DFT results

1. Mg2SiO4 [P-3m1]: DFT (r2SCAN) Mg RMS displacement per axis at 298 K 0.075 Å, Si RMS displacement per axis at 298 K 0.060 Å, O RMS displacement per axis at 298 K 0.071 Å
2. KH3Cl4 [R-3c]: DFT (r2SCAN) K RMS displacement per axis at 298 K 0.222 Å, H RMS displacement per axis at 298 K 0.249 Å, Cl RMS displacement per axis at 298 K 0.238 Å
3. SrCa2F6 [I4/mmm]: DFT (r2SCAN) Sr RMS displacement per axis at 298 K 0.078 Å, Ca RMS displacement per axis at 298 K 0.082 Å, F RMS displacement per axis at 298 K 0.098 Å
4. tetragonal double perovskite Cs2AgAuCl6: r2SCAN+rVV10 Cs RMS displacement per axis at 298 K 0.165 Å, Ag RMS displacement per axis at 298 K 0.126 Å, Au RMS displacement per axis at 298 K 0.115 Å, Cl RMS displacement per axis at 298 K 0.161 Å
5. 5H-CaAlSi [P-6m2]: DFT (r2SCAN) Ca RMS displacement per axis at 298 K 0.102 Å, Al RMS displacement per axis at 298 K 0.128 Å, Si RMS displacement per axis at 298 K 0.097 Å
6. Al2SiS [I-42d]: DFT (r2SCAN) Al RMS displacement per axis at 298 K 0.098 Å, Si RMS displacement per axis at 298 K 0.094 Å, S RMS displacement per axis at 298 K 0.089 Å
7. YTe2 [P4/nmm]: r2SCAN+rVV10 Y RMS displacement per axis at 298 K 0.114 Å, Te RMS displacement per axis at 298 K 0.120 Å
8. Sc2O2(SeO3) [P21/c]: DFT (r2SCAN) Sc RMS displacement per axis at 298 K 0.070 Å, Se RMS displacement per axis at 298 K 0.079 Å, O RMS displacement per axis at 298 K 0.094 Å
9. VO2 [Pbca]: r2SCAN+U V RMS displacement per axis at 298 K 0.058 Å, O RMS displacement per axis at 298 K 0.073 Å
10. InZr3F15 [R-3c]: DFT (r2SCAN) In RMS displacement per axis at 298 K 0.071 Å, Zr RMS displacement per axis at 298 K 0.062 Å, F RMS displacement per axis at 298 K 0.111 Å
11. Ca2MgF6 [P42/mnm]: DFT (r2SCAN) Ca RMS displacement per axis at 298 K 0.100 Å, Mg RMS displacement per axis at 298 K 0.088 Å, F RMS displacement per axis at 298 K 0.123 Å
12. BaPr2PdO5 [P4/mbm]: DFT (r2SCAN) Ba RMS displacement per axis at 298 K 0.099 Å, Pr RMS displacement per axis at 298 K 0.066 Å, Pd RMS displacement per axis at 298 K 0.062 Å, O RMS displacement per axis at 298 K 0.095 Å